formula & symmetry & functional & result \\
\hline
rhombohedral IrFeV$_3$Ta$_3$ & R3 & DFT-r2SCAN & unit cell volume (hexagonal axes) 354.7 Å³; number of formula units Z 3 \\
orthorhombic Ag$_2$SeO$_4$ & Fddd & DFT-r2SCAN & unit cell volume (56 atoms) 825.8 Å³ \\
zinc-blende ZnSe & - & DFT-PBE & unit cell volume (Z = 4) 188.6 Å³ \\
tetragonal Co$_4$HfGe$_6$ & I$\bar{4}$2m & MACE-MPA-0 (machine-learned potential) & cell volume 325.7 Å³; number of atoms in the cell 22; volume per atom 14.80 Å³ \\